formula, symmetry, method, result
C₁₅H₁₂F₂N₄O, "P1̄, #2", r2SCAN+rVV10, effective hole mass along a direction tilted 14° from the normal to the a–b plane 1.4 m0; hole effective mass at 3° from the normal to the ac plane 32 m0
Zn₄Ta₂O₉, "P1̄, #2", r2SCAN, m_h* (25° from b) 1.9 m0; hole effective mass at 17° from [011] 2.5 m0; hole effective mass at 3° from the a* axis 20 m0
AlAsO4, Cmmm, r2SCAN, "hole mass along the a-axis 1.1 m0; hole effective mass along the b axis 1.4 m0; m*_h,∥c 1.8 m0"
Ga₂PoSe₂, "I4₁md, #109", r2SCAN+rVV10, "m* of holes parallel to the (001) plane 1.4 m0; m*_h,∥c 1.1 m0"
KTlV2Br8, R-3, r2SCAN+U+rVV10, "m* of holes parallel to the (001) plane 15 m0; m*_h,∥c 11 m0"
Pb₂YSbO₆, "C2/c, #15", r2SCAN, hole effective mass at 6° from [101̄] 1.3 m0; hole effective mass along the b axis 1.6 m0; hole effective mass at 6° from [101] 1.7 m0
CdZnO₂, "P2₁, #4", r2SCAN, hole mass along the a-axis 0.72 m0; hole effective mass along the b axis 2.8 m0; hole effective mass perpendicular to the ab plane 29 m0
InAlN2, I-42d, r2SCAN, "m* of holes parallel to the (001) plane 1.4 m0; m*_h,∥c 0.85 m0"
CaZr(SO₄)₃, "R3c, #161", r2SCAN, "m* of holes parallel to the (001) plane 26 m0; m*_h,∥c 7.5 m0"
Ba3As14, P21/c, r2SCAN+rVV10, hole effective mass at 15° from the a* axis 0.68 m0; effective mass of holes at 15° to the c-axis 1.7 m0; hole effective mass along the b axis 6.0 m0
CaCeO₂Te, "I4mm, #107", r2SCAN, "m* of holes parallel to the (001) plane 0.49 m0; m*_h,∥c 4.8 m0"
RaSeS₂, "P4̄2₁m, #113", r2SCAN+rVV10, "m* of holes parallel to the (001) plane 1.6 m0; m*_h,∥c 1.4 m0"
K2PtF8, C2/m, r2SCAN, "m*_h,∥c 18 m0"
Ca2TiVO6, C2/m, r2SCAN+U, "hole effective mass along the b axis 3.6 m0; m*_h,∥c 6.9 m0"
Li₂LaCeSe₄, "P2/m, #10", r2SCAN+rVV10, hole effective mass along the b axis 22 m0
NaTl3Ce2S6, C2/m, r2SCAN+rVV10, effective hole mass along a direction tilted 7° from the normal to the a–b plane 0.49 m0; hole effective mass along the b axis 1.4 m0; effective hole mass along a direction 7° from the a axis 1.5 m0